{"formula": "TlCuCl₂F", "sg": "I4/mcm", "xc": "r2SCAN shifted to the HSE06 gap", "refractive index at long wavelengths": 2.12, "electronic permittivity": 4.50, "refractive index at 589 nm": 2.31, "birefringence at long wavelengths": 0.054, "birefringence at 589 nm": 0.138, "onset of direct absorption at 1 per μm [eV]": 2.68}
{"formula": "WSi2P4", "sg": "P63/mmc", "xc": "r2SCAN", "energy of formation [eV/atom]": -0.30}
{"formula": "NiIr₅Zn₆", "sg": "Cmmm", "xc": "r2SCAN", "reflectance (450 nm) [%]": 48, "reflectance (550 nm) [%]": 47, "reflectance (633 nm) [%]": 52, "reflectance (650 nm) [%]": 53}
{"formula": "CaHf4(PO4)6", "sg": "R-3", "xc": "r2SCAN shifted to the HSE06 gap", "onset of direct absorption at 1 per μm [eV]": 6.97, "computed onset above band gap [eV]": 0.11, "onset of direct absorption at 10 per μm [eV]": 7.44, "direct absorption at 589 nm [per μm]": 0.00, "efficiency of an ideal solar cell 0.5 μm thick by direct absorption [%]": 0.0}
{"formula": "LiCaGe2", "sg": "Pnma", "xc": "r2SCAN", "elastic constant (C11) [GPa]": 66.1, "elastic constant (C12) [GPa]": 19.0, "elastic constant (C13) [GPa]": 30.1, "elastic constant (C22) [GPa]": 140, "elastic constant (C23) [GPa]": 22.6, "elastic constant (C33) [GPa]": 81.6}
{"formula": "KAuI4", "sg": "P21/c", "xc": "r2SCAN", "r2SCAN gap without the coupling [eV]": 0.44}
{"formula": "zinc-blende InAs", "sg": "F-43m", "case": "Se on As's site", "xc": "r2SCAN+rVV10 with HSE06 band edges", "remark": "further charges may be stable", "transition level above valence band (+1/0) [eV]": 0.42, "transition level below conduction band (+1/0) [eV]": 0.00}
{"formula": "Mn₂Pd₃Sb", "sg": "P3̄m1", "xc": "r2SCAN", "sizes of spin moments (with spin-orbit coupling, Mn) [μB]": 4.20, "net spin moment (with spin-orbit coupling) [μB per formula unit]": 4.35}